First-principles data

We ran DFT-PBE on monoclinic Pb$_3$Cd$_5$Te$_8$ (space group Cm) and found that its enthalpy of formation is -0.4 eV per atom.
We ran hybrid DFT (HSE06) on tetragonal PbAgSeF (space group P4/nmm) and found that its theoretical E$_{gap}$ is 2.0 eV.
We ran DFT (r2SCAN) on tetragonal InYLi$_2$O$_4$ (space group I$\bar{4}$m2) and found that its theoretical E$_{gap}$ is 3.2 eV.
When monoclinic Mg$_6$Sb$_3$As (space group Cm) is calculated with DFT-PBEsol, the enthalpy of formation is -0.4 eV per atom.